Calculated properties

formula; space group; functional; remark; result
Y₅AgSe₈; No. 82; hybrid DFT (HSE06); -; "onset of strong absorption (10 per μm) 2.981 eV; reflectance at 589 nm 26.73 %; refractive index at 589 nm 3.141; extinction coefficient at 589 nm 0.000; refractive index at 193 nm 1.954; extinction coefficient at 193 nm 2.000"
BaAg₈As₄; No. 87; DFT (r2SCAN); -; "electrons per atom (filled shells, As 4p) 4.2; band centre from the Fermi level (filled shells, As 4p) -2.69 eV"
HfBe₅; No. 191; DFT (r2SCAN); -; "interband ε2 (3 eV) 15; interband ε2 (5 eV) 8.1"
CaMnF6; C2/m; r2SCAN+U; "has imaginary modes; without LO-TO splitting"; top optical phonon 642 cm-1